Cs2SnI3Br3 (R3m, rhombohedral) | HSE06 hybrid DFT | calculated smallest direct band-gap energy E_g,dir 1.29 eV; vs measured: Cs2SnI3Br3 (cubic, Fm-3m): band gap = 1.43 eV
Al4PAs3 (R3m) | PBE0 | calculated bandgap 2.8 eV